Calculated properties

- Mg4ZrAg in P4/mmm: r2SCAN shortest Mg–Ag bond length 2.84 Å, dNN(Mg–Mg) 3.09 Å, shortest Mg–Zr bond length 3.12 Å
- BaYCuFeO5 in P4mm: r2SCAN+U shortest Fe–O bond length 1.85 Å, shortest Cu–O bond length 1.94 Å, shortest Y–O bond length 2.37 Å, shortest Ba–O bond length 2.76 Å
- Rb3KTl2I6 in C2/m: r2SCAN+rVV10 shortest K–I bond length 3.51 Å, shortest Tl–I bond length 3.51 Å, shortest Rb–I bond length 3.62 Å
- Mg(BF4)F in C2/c: r2SCAN shortest B–F bond length 1.39 Å, shortest Mg–F bond length 1.88 Å
- Ce2VZnAs2O2 in P-4m2: r2SCAN shortest Ce–O bond length 2.35 Å, shortest V–As bond length 2.55 Å, shortest Zn–As bond length 2.55 Å
- Ca4Nb2O9 in P2_1/c: r2SCAN shortest Nb–O bond length 1.89 Å, shortest Ca–O bond length 2.25 Å
- Ti3Zn2In2 in Cmmm: r2SCAN dNN(Zn–Zn) 2.45 Å, shortest Zn–In bond length 2.68 Å, shortest Ti–Zn bond length 2.79 Å, dNN(Ti–Ti) 2.97 Å
- Ni6CuSb in P-6m2: r2SCAN dNN(Ni–Ni) 2.44 Å, shortest Ni–Cu bond length 2.53 Å, shortest Ni–Sb bond length 2.56 Å
- V2RhPt5 in Pbam: r2SCAN shortest V–Pt bond length 2.70 Å, shortest V–Rh bond length 2.70 Å, dNN(Pt–Pt) 2.73 Å
- KMnCrCl5 in C2/c: r2SCAN+U+rVV10 shortest Mn–Cl bond length 2.36 Å, shortest Cr–Cl bond length 2.38 Å, shortest K–Cl bond length 3.08 Å
- Ca2Pd4CuSb3 in P-4m2: r2SCAN shortest Pd–Sb bond length 2.56 Å, shortest Pd–Cu bond length 2.59 Å, shortest Ca–Sb bond length 3.38 Å
- Sc2Mn4Ni3C3 in C2/c: r2SCAN shortest Mn–C bond length 1.94 Å, shortest Sc–C bond length 2.26 Å, shortest Mn–Ni bond length 2.51 Å
- Li2CuN in Pnma: r2SCAN shortest Cu–N bond length 1.83 Å, shortest Li–N bond length 2.06 Å
- Pd7SnSb2As2 in I4/mmm: r2SCAN shortest Pd–As bond length 2.45 Å, shortest Pd–Sb bond length 2.67 Å, shortest Pd–Sn bond length 2.76 Å
- Na4InNp3S8 in R-3m: r2SCAN shortest In–S bond length 2.71 Å, shortest Np–S bond length 2.79 Å, shortest Na–S bond length 2.91 Å
- NiRh4Ir4 in I4/mmm: r2SCAN shortest Ni–Rh bond length 2.66 Å, shortest Rh–Ir bond length 2.67 Å